Computed values

Q: What does r²SCAN give for YPtCuSn2 in I-4m2?
A: The ΔE_hull is 176 meV/atom, the atomization energy per atom is 4.58 eV/atom, the DOS at the Fermi level is 0.35 per eV per atom, the Sommerfeld constant without mass enhancement is 4.15 mJ/(mol K²), the density is 9.12 g cm⁻³ and the formation enthalpy with spin-orbit coupling is -0.520 eV/atom.

Task: estimate the r²SCAN result for TiNb4Ge3 in I4/mcm.
Answer: ΔE_hull 31 meV/atom, atomization energy per atom 5.84 eV/atom, DOS at the Fermi level 0.61 per eV per atom, Sommerfeld constant without mass enhancement 11.44 mJ/(mol K²) and density 8.07 g cm⁻³

Task: estimate the r2SCAN+rVV10 result for Ba2AlSe4 in P21/m.
Answer: ΔE_hull 44 meV/atom, atomization energy per atom 4.49 eV/atom, DOS at the Fermi level 0.07 per eV per atom, Sommerfeld constant without mass enhancement 1.19 mJ/(mol K²) and density 4.93 g cm⁻³

Task: estimate the r²SCAN result for Pt3AgB in P-6m2.
Answer: ΔE_hull 12 meV/atom, atomization energy per atom 5.47 eV/atom, DOS at the Fermi level 0.31 per eV per atom, Sommerfeld constant without mass enhancement 3.70 mJ/(mol K²), density 16.03 g cm⁻³ and formation enthalpy with spin-orbit coupling -0.218 eV/atom

Task: estimate the r²SCAN result for Sc4NiGa in P21/m.
Answer: ΔE_hull 77 meV/atom, atomization energy per atom 4.32 eV/atom, DOS at the Fermi level 0.77 per eV per atom, Sommerfeld constant without mass enhancement 10.86 mJ/(mol K²) and density 4.35 g cm⁻³

Q: What does r²SCAN give for Rh2CuIn in Fm-3m?
A: The ΔE_hull is 54 meV/atom, the atomization energy per atom is 4.51 eV/atom, the DOS at the Fermi level is 0.75 per eV per atom, the Sommerfeld constant without mass enhancement is 7.08 mJ/(mol K²) and the density is 10.89 g cm⁻³.

Task: estimate the r²SCAN result for Ag2Nb3TeS6 in Amm2.
Answer: ΔE_hull 0.0 meV/atom, atomization energy per atom 4.72 eV/atom, DOS at the Fermi level 0.33 per eV per atom, Sommerfeld constant without mass enhancement 9.2 mJ/(mol K²), density 5.70 g cm⁻³ and formation enthalpy with spin-orbit coupling -0.969 eV/atom

Task: estimate the r²SCAN result for CeAc2PaN4 in P2/m.
Answer: ΔE_hull 5 meV/atom, atomization energy per atom 6.13 eV/atom, DOS at the Fermi level 0.42 per eV per atom, Sommerfeld constant without mass enhancement 7.92 mJ/(mol K²), density 10.21 g cm⁻³ and formation enthalpy with spin-orbit coupling -1.573 eV/atom

Q: What does r²SCAN give for CaIrAl2 in Cmcm?
A: The ΔE_hull is 22 meV/atom, the atomization energy per atom is 4.86 eV/atom, the DOS at the Fermi level is 0.43 per eV per atom, the Sommerfeld constant without mass enhancement is 4.00 mJ/(mol K²), the density is 5.90 g cm⁻³ and the formation enthalpy with spin-orbit coupling is -0.759 eV/atom.

Task: estimate the r²SCAN result for Tm5Pt3 in P63/mcm (remark: 4f levels left out).
Answer: ΔE_hull 32 meV/atom, DOS at the Fermi level 0.80 per eV per atom, Sommerfeld constant without mass enhancement 15.04 mJ/(mol K²), density 13.24 g cm⁻³ and formation enthalpy with spin-orbit coupling -1.151 eV/atom

Task: estimate the r²SCAN result for CaYGa2 in P4/mmm.
Answer: ΔE_hull 84 meV/atom, atomization energy per atom 3.54 eV/atom, DOS at the Fermi level 0.47 per eV per atom, Sommerfeld constant without mass enhancement 4.48 mJ/(mol K²) and density 4.75 g cm⁻³

Task: estimate the r²SCAN result for Ag5Al in Cm.
Answer: ΔE_hull 29 meV/atom, atomization energy per atom 3.01 eV/atom, DOS at the Fermi level 0.26 per eV per atom, Sommerfeld constant without mass enhancement 3.60 mJ/(mol K²) and density 9.28 g cm⁻³

Task: estimate the r²SCAN result for ScZr3Ir4 in Pmmm.
Answer: ΔE_hull 87 meV/atom, atomization energy per atom 7.12 eV/atom, DOS at the Fermi level 0.74 per eV per atom, Sommerfeld constant without mass enhancement 13.92 mJ/(mol K²), density 12.92 g cm⁻³ and formation enthalpy with spin-orbit coupling -0.910 eV/atom

Q: What does r²SCAN give for YCo4B4 in P42/n?
A: The ΔE_hull is 0.0 meV/atom, the atomization energy per atom is 5.75 eV/atom, the DOS at the Fermi level is 0.29 per eV per atom, the Sommerfeld constant without mass enhancement is 6.12 mJ/(mol K²) and the density is 6.78 g cm⁻³.

Q: What does r²SCAN give for Sr2AlGe in P21/m?
A: The ΔE_hull is 46 meV/atom, the atomization energy per atom is 3.28 eV/atom, the DOS at the Fermi level is 0.53 per eV per atom, the Sommerfeld constant without mass enhancement is 5.04 mJ/(mol K²) and the density is 3.69 g cm⁻³.

Task: estimate the r²SCAN result for Mg2IrAu in P4/mmm.
Answer: ΔE_hull 22 meV/atom, atomization energy per atom 3.98 eV/atom, DOS at the Fermi level 0.31 per eV per atom, Sommerfeld constant without mass enhancement 2.92 mJ/(mol K²), density 11.51 g cm⁻³ and formation enthalpy with spin-orbit coupling -0.481 eV/atom

Task: estimate the r²SCAN result for TlCuPaS4 in P21/m.
Answer: ΔE_hull 12 meV/atom, atomization energy per atom 4.55 eV/atom, DOS at the Fermi level 0.12 per eV per atom, Sommerfeld constant without mass enhancement 1.89 mJ/(mol K²), density 6.56 g cm⁻³ and formation enthalpy with spin-orbit coupling -1.077 eV/atom

Q: What does r²SCAN give for Ti3InH in Pm-3m?
A: The ΔE_hull is 0.0 meV/atom, the atomization energy per atom is 4.09 eV/atom, the DOS at the Fermi level is 0.86 per eV per atom, the Sommerfeld constant without mass enhancement is 10.15 mJ/(mol K²) and the density is 5.92 g cm⁻³.

Task: estimate the r²SCAN result for AgTeF6 in P-31c.
Answer: ΔE_hull 102 meV/atom, atomization energy per atom 3.16 eV/atom, DOS at the Fermi level 0.24 per eV per atom, Sommerfeld constant without mass enhancement 4.56 mJ/(mol K²), density 4.02 g cm⁻³ and formation enthalpy with spin-orbit coupling -1.847 eV/atom

Task: estimate the r²SCAN result for BaNi2Al3 in Cmcm.
Answer: ΔE_hull 42 meV/atom, atomization energy per atom 4.18 eV/atom, DOS at the Fermi level 0.45 per eV per atom, Sommerfeld constant without mass enhancement 6.30 mJ/(mol K²) and density 5.16 g cm⁻³

Task: estimate the r²SCAN result for TiAl28 in I-43m.
Answer: ΔE_hull 90 meV/atom, atomization energy per atom 3.60 eV/atom, DOS at the Fermi level 0.49 per eV per atom, Sommerfeld constant without mass enhancement 33.6 mJ/(mol K²) and density 2.83 g cm⁻³

Q: What does r²SCAN give for Sr3Al2Ge4 in C2/m?
A: The ΔE_hull is 0.0 meV/atom, the atomization energy per atom is 3.71 eV/atom, the DOS at the Fermi level is 0.019 per eV per atom, the Sommerfeld constant without mass enhancement is 0.36 mJ/(mol K²) and the density is 4.56 g cm⁻³.

Q: What does r²SCAN give for Hf4GaP in I422?
A: The ΔE_hull is 0.0 meV/atom, the atomization energy per atom is 6.10 eV/atom, the DOS at the Fermi level is 0.39 per eV per atom, the Sommerfeld constant without mass enhancement is 5.52 mJ/(mol K²), the density is 12.16 g cm⁻³ and the formation enthalpy with spin-orbit coupling is -0.821 eV/atom.

Task: estimate the r²SCAN result for WPd2 in I4/mmm.
Answer: ΔE_hull 56 meV/atom, atomization energy per atom 5.41 eV/atom, DOS at the Fermi level 0.74 per eV per atom, Sommerfeld constant without mass enhancement 5.22 mJ/(mol K²), density 14.61 g cm⁻³ and formation enthalpy with spin-orbit coupling -0.013 eV/atom

Task: estimate the r²SCAN result for CaIn in I4/mmm.
Answer: ΔE_hull 0.0 meV/atom, atomization energy per atom 2.83 eV/atom, DOS at the Fermi level 0.39 per eV per atom, Sommerfeld constant without mass enhancement 1.86 mJ/(mol K²) and density 4.55 g cm⁻³

Q: What does r²SCAN give for CeGd3S4 in C2/m?
A: The ΔE_hull is 2 meV/atom, the atomization energy per atom is 5.77 eV/atom, the DOS at the Fermi level is 0.52 per eV per atom, the Sommerfeld constant without mass enhancement is 9.76 mJ/(mol K²) and the density is 6.84 g cm⁻³.

Q: What does r²SCAN give for Sc5GaGe2 in I4/mcm?
A: The ΔE_hull is 62 meV/atom, the atomization energy per atom is 4.59 eV/atom, the DOS at the Fermi level is 0.48 per eV per atom, the Sommerfeld constant without mass enhancement is 8.96 mJ/(mol K²) and the density is 4.45 g cm⁻³.

Q: What does r²SCAN give for PaCm2O6 in Immm?
A: The ΔE_hull is 0.0 meV/atom, the atomization energy per atom is 7.06 eV/atom, the DOS at the Fermi level is 0.25 per eV per atom, the Sommerfeld constant without mass enhancement is 0.72 ×10⁻⁴ k_B/K per atom, the density is 11.31 g cm⁻³ and the net magnetic moment is 13 μB per formula unit.

Q: What does r2SCAN+rVV10 give for Ag4HgCl7 in P-1?
A: The ΔE_hull is 9 meV/atom, the atomization energy per atom is 2.58 eV/atom, the DOS at the Fermi level is 0.36 per eV per atom, the Sommerfeld constant without mass enhancement is 10.3 mJ/(mol K²), the density is 5.33 g cm⁻³ and the formation enthalpy with spin-orbit coupling is -0.696 eV/atom.

Task: estimate the r2SCAN+U result for FePtSnO6 in P42nm.
Answer: ΔE_hull 54 meV/atom, DOS at the Fermi level 0.24 per eV per atom, Sommerfeld constant without mass enhancement 5.04 mJ/(mol K²), density 7.66 g cm⁻³ and formation enthalpy with spin-orbit coupling -1.329 eV/atom

Q: What does r²SCAN give for ZrCu4Ge2 in P42/mnm?
A: The ΔE_hull is 10 meV/atom, the atomization energy per atom is 4.43 eV/atom, the DOS at the Fermi level is 0.35 per eV per atom, the Sommerfeld constant without mass enhancement is 5.74 mJ/(mol K²) and the density is 8.22 g cm⁻³.

Q: What does r²SCAN give for CePtIn in P-62m?
A: The ΔE_hull is 0.0 meV/atom, the atomization energy per atom is 5.08 eV/atom, the DOS at the Fermi level is 1.35 per eV per atom, the Sommerfeld constant without mass enhancement is 9.57 mJ/(mol K²), the density is 10.75 g cm⁻³ and the formation enthalpy with spin-orbit coupling is -1.049 eV/atom.
In experiments on it, the Sommerfeld coefficient is 699 mJ/(mol K²).